Simulation summary

crystal  symmetry  method  remark  net magnetization [μB per atom]
Sc₂BCl₂  P3̄m1  r2SCAN+rVV10  -  0.0
C49 HfSi₂  -  r2SCAN+rVV10  -  0.0
Pb(OH)₃  P1  r²SCAN  -  0.0
HgICl  Cm  rev-vdW-DF2  -  0.0
Hg₃GeF₆  Cmmm  rev-vdW-DF2  -  0.0
ZrOSe  P4/nmm  r2SCAN+rVV10  -  0.0
CsNiBr3  P63/mmc  GGA-PBE  -  0.0
GdHfF₇  P2₁  r²SCAN  -  0.0
SnTaSeS  P3m1  r²SCAN  -  0.0
InAl₂P₃  Imm2  r2SCAN+rVV10  -  0.0
IBrCl₂  C2/m  r2SCAN+D4  -  0.0
Rb2ZrF6  I4/m  PBE0  -  0.0
Rb₂MoSe₄  P2₁/m  r2SCAN+rVV10  -  0.0
Cs₂RuO₄  C2/m  r2SCAN+rVV10  -  0.0
SrSn2Cl6  P-62m  r2SCAN+rVV10  -  0.0
LuYHg₂  Fm3̄m  r²SCAN  -  0.0
RhZn  Pm3̄m  r²SCAN  -  0.0
Pb2PaO4Cl  P4/mmm  GGA-PBE  -  0.0
RhSbTe  P2₁3  r²SCAN  -  0.0
TlCrGeS₄  Pm  r²SCAN  -  0.0
NaPF6  R-3  r²SCAN  -  0.0
Fe₄O₃F₅  Cmcm  GGA-PBEsol  not the ground state  1.3
α-RhBi₂  -  GGA-PBE  -  0.0
NaMo4S8  R3m  r²SCAN  -  0.0